crystal	symmetry	case	method	result
KSn	I4$_1$/acd, No. 142	-	AMSET without the carriers' screening of phonons (r²SCAN's bands fitted to HSE06's, with spin-orbit coupling)	POP share of the total hole scattering rate at 600 K (pure crystal) 98 %; AMSET peak σS² along the most favorable axis divided by σS² along the least favorable axis at equal p-type doping and 600 K 2.4; AMSET best-axis power factor S²σ at optimal hole doping at 600 K 4.0 μW/(cm K²); σ (p = 10¹⁹ cm⁻³, 600 K, AMSET) 10 S/cm; μ$_p$ from AMSET at 600 K and 10¹⁹ holes/cm³ 6 cm2/V·s
Sb$_2$Zn	P4$_1$2$_1$2, No. 92	temperature: 600, bands: hse06, carriers: holes, doping: 19	AMSET without the carriers' screening of phonons (r²SCAN's bands fitted to HSE06's, with spin-orbit coupling)	POP share of the total hole scattering rate at 600 K (pure crystal) 86 %; polar optical phonon scattering rate of holes in the pure crystal at 600 K 12.6 per ps; σ (p = 10¹⁹ cm⁻³, 600 K, AMSET) 117 S/cm; thermoelectric power from AMSET for 10¹⁹ holes/cm³ at 600 K 354 μV/K